DFT results

| compound | space group | theory | remark | total magnetic moment [μB/formula unit] |
|---|---|---|---|---|
| PrBiSe2Cl2 | P4mm | DFT-HSE06 | another spin order may be lower | 2.00 |
| MgIn2N2 | P63/mmc | r²SCAN+rVV10 | - | 0.00 |
| CeEu2TaO6 | P2_1/c, No. 14 | r²SCAN+U | - | 15.0 |
| GdAuGe | P-6m2, No. 187 | DFT-r2SCAN | - | 0.00 |
| Hf3TiSi4O16 | P-4m2, No. 115 | DFT-r2SCAN | - | 0.00 |
| NaBeBr3 | C2, No. 5 | DFT-r2SCAN | - | 0.00 |
| Cs2SiOS2 | C2/m, No. 12 | r²SCAN+rVV10 | - | 0.00 |
| 1T-MnTe2 | P-3m1 | HSE06+D3 | - | 3.23 |
| HoRh2Ge2 | I4/mmm, No. 139 | DFT-r2SCAN | 4f moments left out | 0.00 |
| LiNiO2 | C2/m, No. 12 | r²SCANh | - | 0.00 |
| CeCo2Ge2 | I4/mmm | DFT-PBEsol | - | 0.68 |
| Ta2Nb3 | I4/mmm, No. 139 | DFT-r2SCAN | - | 0.00 |